First-principles data

V2O [P-3m1]
functional: r²SCAN
lowest zone-center optical phonon frequency (negative if imaginary): 79.99 cm-1

triclinic Zn16RuSi15O48 [P1, triclinic]
functional: r²SCAN
net magnetic moment μ: 0.00 μ_B/atom